First-principles data

formula  symmetry  case  method  onset of empty surface states below the bulk CB edge [eV]  isotropic part of the surface stress tensor (positive for tension) [N/m]
CaZn(CO3)2  R-3  (0001) surface, ending in half a plane of Zn over CO3  DFT-r2SCAN  0.14  -0.5
(010) SrNi2(PO4)2 surface  P-1  top layer NiO, then O, O, P and O  r2SCAN+U  0.57  0.9
copper hafnium telluride (Cu4HfTe4)  I-42m  (101) surface, top layer a half-occupied layer of Cu, then Te  r2SCAN+rVV10  0.15  -0.3
(112) ordered AlAs0.5P0.5 surface  P-4m2  top layer Al2AsP, then Al2AsP  DFT-r2SCAN  0.17  0.6
SnIrS  P21/c  (100) surface, ending in S over Ir  DFT-r2SCAN  0.16  1.0
(010) LiMnPO4 surface  Cmcm  top layer a half-occupied layer of O, then Li  r2SCAN+U  0.53  2.4
bismuth tungsten oxide (Bi2WO6)  C2/m  (001) surface, top layer Bi, then O  DFT-r2SCAN  0.15  0.7